Simulation summary

formula	space group	functional	result
In2TaCl6	I4/mmm, No. 139	DFT (LDA)	attenuation length at a wavelength of 30.4 nm from time-dependent DFT 54.0 nm; attenuation length at a wavelength of 58.4 nm from time-dependent DFT 14.3 nm; TDDFT reflectance at 30.4 nm 0.12 %; TDDFT reflectance at 58.4 nm 4.9 %; ratio of the absorption depth at 30.4 nm to that at 58.4 nm 3.8
Li3AlCl6	R3	DFT (LDA)	attenuation length at a wavelength of 30.4 nm from time-dependent DFT 513.9 nm; attenuation length at a wavelength of 58.4 nm from time-dependent DFT 14.5 nm; TDDFT reflectance at 30.4 nm 0.20 %; TDDFT reflectance at 58.4 nm 6.0 %; ratio of the absorption depth at 30.4 nm to that at 58.4 nm 35.4
PtBe4Al	F-43m, No. 216	DFT-r2SCAN	attenuation length at a wavelength of 30.4 nm from time-dependent DFT 28.4 nm; attenuation length at a wavelength of 58.4 nm from time-dependent DFT 14.9 nm; TDDFT reflectance at 30.4 nm 0.46 %; TDDFT reflectance at 58.4 nm 20.6 %
NiRhIr6	Fm-3m, No. 225	DFT-r2SCAN	attenuation length at a wavelength of 30.4 nm from time-dependent DFT 13.4 nm; attenuation length at a wavelength of 58.4 nm from time-dependent DFT 3.9 nm; TDDFT reflectance at 30.4 nm 2.87 %; TDDFT reflectance at 58.4 nm 26.7 %